VTaSi2 [P-6m2] was studied in PBE, where its energy of formation equals 0.3 eV/atom.
Cr₃F₈ [Immm] was studied in r²SCAN, where its energy of formation equals -3.0 eV/atom.
Within r²SCAN, magnesium metasilicate [C222₁] is found to have an energy of formation of -3.0 eV/atom. When MgSiO3 (enstatite, Pbca) is measured, the formation enthalpy is -1546.8 kJ/mol (298 K).
Within r²SCAN, Ba₂Pt₄CuSn [I4̄2m] is found to have an energy of formation of -0.2 eV/atom.
Within r²SCAN+rVV10, TiRhSn [F-43m] is found to have an energy of formation of -0.6 eV/atom.
W7Nb [Pm-3] was studied in PBE, where its energy of formation equals 0.1 eV/atom.
K₂Ta₂WO₉ [P3m1] was studied in r²SCAN, where its energy of formation equals -2.7 eV/atom.
Within MS2, SiGeO₄ [I4₁md] (remark: doubtful: it includes the strain energy of another functional's geometry) is found to have an energy of formation of -2.1 eV/atom.